Simulation summary

With r2SCAN+U, we obtain for Bi1 Fe1 O6 Sr1 Ti1 (space group R3, #146) a magnetic moment per formula unit of 0.00 μB.

With r2SCAN meta-GGA, we obtain for Am1 La5 Pu1 Th8 (space group P3m1, #156) a magnetic moment per formula unit of 0.00 μB.

Calculations on Au4 Cu3 Mn2 (space group C2/m, #12) with r2SCAN meta-GGA yield a total magnetic moment of 8.70 μB per formula unit.

With DFT (PBEsol), we obtain for Fe4 Gd1 Mg1 (space group F-43m, #216) (remark: not the ground state) a total magnetic moment of 14.42 μB/formula unit.

With r2SCAN meta-GGA, we obtain for F5 Ga1 O1 Ti1 (space group P1, #1) a magnetic moment of 0.00 μB/formula unit.

With HSE06 hybrid DFT, we obtain for antifluorite cuprous selenide a magnetic moment of 0.00 μB/formula unit.

With r2SCAN+D3(BJ)+SOC, we obtain for 1T-vanadium(II) bromide (remark: not the ground state) a net magnetic moment per f.u. of 3.0 μ_B.

Calculations on V4AuO10 (space group C2/m) with PBE+U (remark: another spin order may be lower) yield a total spin moment of 1.01 μB per formula unit.

Calculations on cubic lanthanum orthoferrite (space group Pm-3m, #221) with HSEsol (remark: another spin order may be lower) yield a net moment of 5.0 μB/formula unit.

Calculations on As1 N1 Sr3 (space group Pnma, #62) with HSEsol yield a net moment per formula unit of 0.00 μB.

Calculations on Al4 Co1 Cr3 (space group P4/mmm, #123) with DFT (PBEsol) (remark: another spin order may be lower) yield a total spin moment per formula unit of 7.62 μB.

Calculations on O5 Os1 Tl3 (space group Pmma, #51) with r2SCAN meta-GGA yield a magnetic moment per formula unit of 0.00 μB.

With r2SCAN+rVV10, we obtain for As2 Cu1 Ga3 Te2 (space group P-4m2, #115) a total moment μ_tot of 0.00 μB per formula unit.

With r2SCAN meta-GGA, we obtain for N2 O1 Ti2 (space group P1, #1) a net magnetic moment per f.u. of 0.00 μ_B.

Calculations on B7 Fe1 Zr3 (space group Cmcm, #63) with r2SCAN meta-GGA yield a magnetic moment per formula unit of 0.00 μB.

With r2SCAN+D4, we obtain for NbO2 (space group Immm) a total spin moment of 0.00 μB/formula unit.

With HSE06 hybrid DFT, we obtain for Ca2 Co2 Cu1 (space group Immm, #71) (remark: another spin order may be lower) a magnetic moment of 3.25 μB per formula unit.

Calculations on Li1 Mo1 Na1 O4 (space group Cmcm, #63) with r2SCAN meta-GGA yield a total magnetic moment of 0.00 μB/formula unit.

Calculations on Ga1 Sn3 V2 Zr3 (space group P63/mcm, #193) with DFT (PBE) yield a net magnetic moment per f.u. of 0.00 μ_B.

With r2SCAN+rVV10, we obtain for LaRhIn2 (space group Cmcm) a net moment of 0.00 μB/formula unit.

Calculations on Cu2 Si1 Te3 (space group Cc, #9) with r2SCANh yield a magnetic moment of 0.00 μB per formula unit.

With r2SCAN meta-GGA, we obtain for Hg1 Li2 O8 V3 (space group P-1, #2) (remark: another spin order may be lower) a total moment μ_tot of 3.00 μB per formula unit.

With r2SCAN meta-GGA, we obtain for Cr1 Mo1 O6 (space group P4/mmm, #123) a total magnetic moment of 0.04 μB/formula unit.

With r2SCAN meta-GGA, we obtain for full-Heusler GdPd2Bi a magnetic moment per formula unit of 0.00 μB.

Calculations on Li2 N1 Ni1 (space group P-3m1, #164) with r2SCAN meta-GGA yield a net magnetic moment of 0.00 μB per formula unit.

With r2SCAN meta-GGA, we obtain for NiAlSb (space group F-43m) a magnetic moment of 0.00 μB/formula unit.

With r2SCAN+rVV10, we obtain for Ga1 O12 Ti4 V1 (space group P1, #1) a magnetic moment per formula unit of 0.00 μB.

With r2SCAN meta-GGA, we obtain for Mg3 Pd20 Si6 (space group F-43m, #216) a magnetic moment of 0.00 μB/formula unit.

With r2SCAN+rVV10, we obtain for Cd3 Hg5 (space group C2/m, #12) a total moment μ_tot of 0.00 μB per formula unit.

Calculations on Li3Bi(C6H4O3N)4·4H2O (space group P1, #1) with r2SCAN+D4 yield a magnetic moment of 0.00 μB per formula unit.

Calculations on N1 P1 Te1 (space group Cmcm, #63) with r2SCAN+rVV10 yield a total magnetic moment of 0.00 μB per formula unit.

Calculations on B18 F2 Li5 Mg2 Na1 V8 (space group P3m1, #156) with r2SCAN meta-GGA yield a magnetic moment of 0.00 μB/formula unit.